r2SCAN+rVV10 predicts that Ba₆InAu [I4/mmm] has a unit cell volume (16 atoms) of 781.0 Å³.
non-SCC DFTB (tight binding) predicts that rocksalt boron nitride has a cell volume (Z = 4) of 56.34 Å³.
PET-OMat-S (machine-learned potential) predicts that Ir₂CoNiAl₄ [P4/mmm] has a unit cell volume (8 atoms) of 103.5 Å³.
PET-OMat-S (machine-learned potential) predicts that Cd₂Mg₅S₄Se₃ [R3m] has a unit cell volume (hexagonal axes, 42 atoms) of 1072 Å³ and a volume per atom of 25.53 Å³.
DFT (PBEsol) predicts that Ti5CrMn6 [Immm] has a unit-cell volume (Z = 2) of 295.0 Å³.
r2SCAN+rVV10 gives Si2H6Te [Pnn2] a cell volume V (Z = 2) of 292.7 Å³.
r2SCAN meta-GGA predicts that Li2HfSe3 [C2/m] has a conventional cell volume of 492.5 Å³ and a number of formula units Z of 4.
r2SCAN+rVV10 predicts that Th₃S₃H₃IBr₂ [Cm] has a cell volume V of 573.7 Å³ and a number of atoms in the cell of 24.
DFT (PBE) gives Cs₂ZnHfTe₄ [I4̄2m] a unit-cell volume of 636.3 Å³ and a number of formula units Z of 2.
rev-vdW-DF2 gives Ge₂RhSe₂Te₂ [C2/m] a unit cell volume (Z = 2) of 340.1 Å³ and a volume per atom of 24.29 Å³.
HSE06 hybrid DFT predicts that Cs2Tl3I4Br [C2/m] has a unit cell volume of 993.5 Å³ and a number of atoms in the cell of 20.
PET-OMAD-S (machine-learned potential) gives SrCaAg2P2 [P-3m1] a unit-cell volume of 127.7 Å³, a number of atoms in the cell of 6 and a volume per atom of 21.28 Å³.
DFT (PBEsol) gives U₂NiZnSn₂ [P6̄m2] a cell volume V (6 atoms) of 115.4 Å³.
DFT-LDA gives alpha-tin monosulfide a volume of the conventional unit cell of 184.3 Å³ and a number of formula units Z of 4.
DFT (PBEsol) gives SbO2 [Fm-3m] a volume of the conventional unit cell of 143.6 Å³ and a number of atoms in the cell of 12.
r2SCAN meta-GGA gives beryllium phosphide (Be₃P₂) [P4₂/mcm] a cell volume V (Z = 2) of 132.0 Å³.
DFT (PBEsol) gives Zr6CuTe2 [P-62m] a unit cell volume of 187.4 Å³ and a number of formula units Z of 1.
MACE-MPA-0 (machine-learned potential) gives Ga₃P₂N [Cmc2₁] a volume of the unit cell (Z = 4) of 415.3 Å³ and a volume per atom of 17.30 Å³.
HSE06+D3 gives SbAsSe₃ [P2₁/c] a conventional cell volume (Z = 4) of 499.6 Å³.
r2SCAN meta-GGA predicts that NbV₂C₂ [R3̄m] has a unit cell volume (hexagonal axes, Z = 3) of 166.9 Å³.
PET-OMat-S (machine-learned potential) gives bismuth scandate (BiScO₃) [R3c] a conventional cell volume (hexagonal axes, 30 atoms) of 421.8 Å³ and a volume per atom of 14.06 Å³.
r2SCAN meta-GGA predicts that La₂Ni₂O₅ [Pbam] has a unit-cell volume (18 atoms) of 223.4 Å³.
r2SCAN meta-GGA predicts that Mo₂Tc [P3̄m1] has a volume of the unit cell of 45.63 Å³ and a number of atoms in the cell of 3.
DFT (PBEsol) gives KC [P6̄2m] a volume of the conventional unit cell of 277.6 Å³ and a number of formula units Z of 6.
DFT (PBEsol) predicts that AlBiO4 [I-4] has a volume of the unit cell of 234.0 Å³, a number of atoms in the cell of 12 and a volume per atom of 19.50 Å³.
r2SCAN+rVV10 gives InGeSe [R-3m] a volume of the unit cell (hexagonal axes) of 490.9 Å³, a number of formula units Z of 6 and a volume per atom of 27.27 Å³.
r2SCAN+SOC gives Y₃AsS₂ [P3̄m1] a cell volume of 133.8 Å³ and a number of atoms in the cell of 6.
HSE06 hybrid DFT predicts that Mo2RhNi [P4/mmm] has a unit cell volume of 54.13 Å³ and a number of atoms in the cell of 4.
rVV10 gives silver mercury iodide (Ag₂HgI₄) [I4̄2m] a conventional cell volume of 527.5 Å³ and a number of atoms in the cell of 14.
DFT (PBEsol) gives CoNi₂Si₆ [P3̄m1] a unit cell volume (9 atoms) of 114.5 Å³ and a volume per atom of 12.72 Å³.
PBE+D3(BJ) gives Mg3HgO4 [Cmmm] a volume of the conventional unit cell (16 atoms) of 174.2 Å³.
r2SCAN+D3(BJ) predicts that Pt₃STe₄Se [R3] has a cell volume (hexagonal axes, 27 atoms) of 622.5 Å³.